Sc3 Tc1 (P6₃/mmc, No. 194) by r2SCAN, from the optical spectrum -> plasma energy of the free electrons 3.19 eV